Compound, Symmetry, Case, Theory, Result
CuRuW, I4mm, -, SG4, lowest optical-branch frequency at the BZ center (negative for an imaginary mode) 159.8 cm^-1
LaFeSiN, P4/nmm, -, r²SCAN, real part of the relative permittivity at 633 nm 7.6; imaginary part of the dielectric constant at a wavelength of 633 nm 10
BaNi2Si, Pmmn, -, GGA-PBEsol, average volume per atom 19.2 Å^3/atom
w-BN, -, +2.25% shear strain between [11-20] and [1-100], GGA-PBEsol, lowest optical-branch frequency at the BZ center (negative for an imaginary mode) 467.4 cm^-1